| formula | symmetry | theory | rate of change of the top mode's frequency with pressure [cm-1/GPa] | Grüneisen parameter γ_i of the highest-wavenumber mode | lowest mode Grüneisen parameter γ_i, excluding modes below 50 cm-1 | incompressibility [GPa] |
|---|---|---|---|---|---|---|
| KHCO3 | P21/c | r2SCAN+rVV10 | -43.1 | -0.39 | -0.53 | 27 |
| ThZn2 | P6/mmm | r²SCAN | 3.5 | 1.40 | 1.1 | 76 |